Calculated properties

MgCa (Pm-3m)
functional: MACE-MPA-0 (machine-learned potential)
unit cell volume (2 atoms): 62.39 Å³
volume per atom: 31.20 Å³

hcp terbium
functional: PBE+D3
unit cell volume (2 atoms): 61.86 Å³
volume per atom: 30.93 Å³

Au2HgSiSeTe3 (P1)
functional: PBEsol
unit cell volume: 458.9 Å³
number of atoms in the cell: 16
volume per atom: 28.68 Å³

ZrHf3O8 (Cmmm)
functional: LDA
unit cell volume: 292.6 Å³
number of formula units Z: 2

ScSeCl7 (P1)
functional: rev-vdW-DF2
unit cell volume: 501.2 Å³
number of formula units Z: 2
volume per atom: 27.84 Å³

orthorhombic iridium monosilicide
functional: PET-MAD-S 1.6 (machine-learned potential)
unit cell volume (8 atoms): 115.2 Å³

CsCl-type thallium iodide (Pm-3m)
functional: revTPSS
unit cell volume (2 atoms): 74.02 Å³

epsilon-iron monosilicide
functional: r2SCAN0
unit cell volume (Z = 4): 91.68 Å³

HfS5 (Cmcm)
functional: vdW-DF3-opt2
unit cell volume (24 atoms): 520.8 Å³

Rh2PdAuNi4Ge4 (I4mm)
functional: PBEsol
unit cell volume: 318.0 Å³
number of formula units Z: 2

K2BaCeSe4 (P2/m)
functional: r2SCAN+rVV10
unit cell volume: 261.6 Å³
number of formula units Z: 1

Ga2Sb2Se3Te3 (P2/m)
functional: HSE06+D3(BJ)
unit cell volume: 254.1 Å³
number of formula units Z: 1